Compound, Symmetry, Method, Result
B3 Ni5, "P4/ncc, tetragonal", DFT-r2SCAN, conventional cell volume (Z = 4) 270.1 Å³; volume per atom 8.440 Å³
clausthalite (lead selenide), -, DFT-r2SCAN, conventional cell volume 234.3 Å³; number of formula units Z 4; volume per atom 29.29 Å³
Al4 Fe3 Mn2, "P-3m1, trigonal", DFT-r2SCAN, conventional cell volume (Z = 1) 117.7 Å³
Fe1 Ni1 Pd1 Pt1, "Pmmm, orthorhombic", SevenNet-l3i5 (machine-learned potential), conventional cell volume (4 atoms) 54.93 Å³
Al1 As4 Ca3 Na3, "P63mc, hexagonal", r2SCAN+rVV10, conventional cell volume (22 atoms) 543.0 Å³; volume per atom 24.68 Å³
Cl6 Hg1 Np1 Tl2, "R3, rhombohedral", r2SCAN+rVV10, conventional cell volume (hexagonal axes) 1056 Å³; number of atoms in the cell 30; volume per atom 35.20 Å³
Ag2 Ca1 O4 Sn1, "P2/m, monoclinic", DFT-r2SCAN, conventional cell volume 110.1 Å³; number of atoms in the cell 8
Al3 In1, "C2/m, monoclinic", BEEF-vdW, conventional cell volume 154.3 Å³; number of formula units Z 2